[PET-OMat-S (machine-learned potential)] tetragonal Zr4MnPd3 (space group P4/mmm): unit cell volume = 144.4 Å³, number of formula units Z = 1
[MACE-MPA-0+D3(BJ) (machine-learned potential)] tetragonal ZrSnO4 (space group I4_1/amd): unit cell volume = 325.3 Å³, number of atoms in the cell = 24
[r2SCAN meta-GGA] tetragonal AgPt (space group P4/nmm): cell volume (Z = 2) = 64.49 Å³, volume per atom = 16.12 Å³
[HSE06 hybrid DFT] monoclinic GaAl6Sb3As4 (space group C2/m): conventional cell volume (Z = 2) = 573.4 Å³
[rev-vdW-DF2] NiB (space group Cmcm): cell volume = 64.04 Å³, number of atoms in the cell = 8
[DFT-LDA] rhombohedral ZrTaC (space group R3m): unit-cell volume (hexagonal axes, 9 atoms) = 133.5 Å³
[r2SCAN meta-GGA] cubic Li2CdSb (space group Fm-3m): unit cell volume (16 atoms) = 311.6 Å³
[r2SCAN meta-GGA] tetragonal Ga3SbAs2 (space group I-4m2): unit cell volume (Z = 2) = 296.5 Å³
[GGA-PBEsol] rock-salt cadmium sulfide: unit cell volume = 157.4 Å³, number of formula units Z = 4
[r2SCAN meta-GGA] tetragonal Lu2RuZn (space group P4/mmm): unit-cell volume = 155.6 Å³, number of formula units Z = 2
[r2SCAN meta-GGA] orthorhombic LiCuPa2S5 (space group Cmc2_1): cell volume V (Z = 4) = 676.1 Å³
[r2SCAN+SOC] monoclinic Lu2TaNbSe8 (space group C2): cell volume V (24 atoms) = 580.5 Å³, volume per atom = 24.19 Å³
[GGA-PBEsol] orthorhombic Ti2MnFePt4 (space group Cmmm): unit-cell volume = 226.7 Å³, number of formula units Z = 2
[r2SCAN+rVV10] monoclinic Bi3In3O2F14 (space group Pc): volume of the unit cell = 580.4 Å³, number of atoms in the cell = 44
[r2SCAN meta-GGA] Lu3TaO7 (space group P-1): cell volume V (Z = 4) = 547.8 Å³
[PET-OMat-S (machine-learned potential)] rhombohedral ZnSiPAs (space group R3m): cell volume V (hexagonal axes, 12 atoms) = 252.1 Å³
[GGA-PBEsol] cubic Zr3Ge (space group Pm-3n): conventional cell volume (Z = 2) = 158.3 Å³, volume per atom = 19.79 Å³
[GGA-PBEsol] tetragonal Mg6CdZnTe8 (space group P4/mmm): unit cell volume = 409.5 Å³, number of formula units Z = 1
[r2SCAN+D3(BJ)+SOC] rhombohedral BaSrS2O8 (space group R-3): unit cell volume (hexagonal axes) = 516.5 Å³, number of atoms in the cell = 36
[r2SCAN meta-GGA] rhombohedral YGa3S6 (space group R-3): unit-cell volume (hexagonal axes) = 626.1 Å³, number of formula units Z = 3, volume per atom = 20.87 Å³
[GGA-PBE] tetragonal bismuth vanadate (space group P-4m2): conventional cell volume = 74.23 Å³, number of atoms in the cell = 6
[r2SCAN+rVV10] orthorhombic Eu2OIF (space group Cmme): unit-cell volume (Z = 4) = 451.6 Å³
[HSE06 hybrid DFT] Cs2ZnSnTe4 (space group I-42m): volume of the conventional unit cell (Z = 2) = 634.6 Å³, volume per atom = 39.66 Å³
[GGA-PBEsol] orthorhombic BaSrIr2Ge6 (space group Amm2): conventional cell volume (20 atoms) = 406.5 Å³
[GGA-PBEsol] tetragonal Al2SbAs (space group P4/mmm): conventional cell volume = 82.91 Å³, number of formula units Z = 1, volume per atom = 20.73 Å³
[r2SCAN meta-GGA] trigonal SrRu2O6 (space group P-31m): volume of the conventional unit cell (Z = 1) = 122.4 Å³
[rVV10] triclinic Rh2Cl2I3Br (space group P1): unit-cell volume (8 atoms) = 232.2 Å³
[GGA-PBEsol] monoclinic Sn3Ge7Si2 (space group Cm): volume of the conventional unit cell (Z = 2) = 600.2 Å³
[r2SCAN+rVV10] tetragonal CaTe3 (space group I4/mmm): cell volume V (24 atoms) = 774.7 Å³
[r2SCAN meta-GGA] orthorhombic Hf2Ni (space group Pnma): cell volume V (Z = 4) = 217.9 Å³
[r2SCAN meta-GGA] monoclinic Li3Rh2US6 (space group C2/m): cell volume V (Z = 2) = 409.2 Å³
[optPBE-vdW] monoclinic Ba2CaSnSe3S (space group Pm): unit cell volume = 251.2 Å³, number of atoms in the cell = 8, volume per atom = 31.40 Å³